Within HSE, a hydrogen interstitial paired with an oxygen interstitial in zinc-blende Si$_{0.5}$Ge$_{0.5}$ (an ordered alloy) is found to have a transition level above valence band (+1/-1) of 0.67 eV and a transition level below conduction band (+1/-1) of 0.42 eV.
Within r²SCAN, Ca2FePdO6 [P21/c] is found to have an energy of formation of -1.95 eV per atom.
Within r2SCAN+rVV10, RhBa$_3$ [P$\bar{3}$1m, #162] is found to have a density of 4.44 g/cm³ and a cohesive energy of 3.31 eV/atom.
Within r2SCAN+U shifted to the HSE06 gap, CaMn(SeO4)2 [I-4m2] is found to have a refractive index at 589 nm (across c) of 1.77 and a refractive index at 589 nm (along c) of 1.86.
An yttrium-on-silver antisite defect in AgYTe$_2$ [P$\bar{4}$2$_1$m, #113] was studied in r2SCAN+rVV10 with HSE06 band edges, where its unpaired electrons (charge +2) equals 0.00, its unpaired electrons (charge +1) equals 1 and its unpaired electrons (charge 0) equals 0.00.
Mn$_8$TaHf$_3$ [P1, #1] was studied in r²SCAN, where its volume equals 15.5 Å³ per atom.
Within r2SCAN+rVV10, Cs2Li2HfSe4 [C222] is found to have an electron density of states mass of 0.98 m_e, an effective density of conduction states at 300 K of 2.5e+19 per cm³, a distance to the next conduction band of 0.29 eV, a hole mass of 1.1 m_e, a hole density of states mass of 1.1 m_e and an effective density of valence states at 300 K of 2.8e+19 per cm³.
Within GGA-PBEsol, Ni$_5$Co$_3$Ti [Imm2, #44] is found to have a density of states within about 0.4 eV of the Fermi level of 1.220 states/eV per atom, a spin polarisation near the Fermi level of -53.48 %, a largest spin moment on one atom of 1.413 μB and an energy of mixing from TiNi8 and TiCo8 in the I4/mmm structure of 26.64 meV/atom.
Within HSE06 + SOC, positive charge carriers (holes) in Y$_2$BaSi$_2$O$_7$F$_2$ [P$\bar{1}$, #2] (remark: The holes are so heavy that they may hop rather than move in bands, which the calculation assumes) is found to have a Seebeck coefficient at 900 K (doping 1e+18 per cm³) of 755 μV/K, a Seebeck coefficient at 900 K (doping 1e+19 per cm³) of 557 μV/K, a Seebeck coefficient at 900 K (doping 1e+20 per cm³) of 358 μV/K and a Seebeck coefficient at 900 K (doping 1e+21 per cm³) of 154 μV/K.
Al$_{10}$Ru$_2$Gd [Cmcm, #63] was studied in r²SCAN, where its states at the Fermi level per eV per atom of its element (Gd 5d) equals 0.38, its states at the Fermi level per eV per atom of its element (Gd 4f) equals 0.035, its states at the Fermi level per eV per atom of its element (Ru 4d) equals 0.27 and its states at the Fermi level per eV per atom of its element (Al 3p) equals 0.15.
C$_8$H$_{12}$O$_4$ [P$\bar{1}$, #2] was studied in r2SCAN+rVV10 shifted to the HSE06 gap, where its onset of direct absorption at 1 per μm equals 5.23 eV, its calculated onset above band gap equals 0.23 eV, its onset of direct absorption at 10 per μm equals 6.30 eV, its direct absorption at 589 nm equals 0.00 per μm and its efficiency of an ideal solar cell 0.5 μm thick by direct absorption equals 0.0 %.
ordered In$_{0.5}$Al$_{0.5}$Pb [P4/mmm, #123] was studied in WC, where its calculated band gap equals 0.00 eV.
the monoclinic Cu$_2$SiSe$_3$(010)/cubic KCl(110) interface was studied in r2SCAN+rVV10, where its work of separation equals 0.34 J/m², its shortest distance across equals 2.14 Å and its interface dipole equals 1.38 eV.
SnRaNa$_2$S$_4$ [I$\bar{4}$2m, #121] was studied in r2SCAN+rVV10, where its mean electron mass equals 0.37 electron masses.
Within r²SCAN, Co$_5$CuTe$_8$ [F$\bar{4}$3m, #216] is found to have a magnetisation of 0.076 T and a spin polarisation at Fermi level of 40 %.
Within r2SCANh, indium titanate [Pnma, #62] is found to have an electronic permittivity of 4.66, a lowest optical vibration at Γ of 72 cm⁻¹ and a highest vibration at Γ, with the longitudinal shift of 863 cm⁻¹.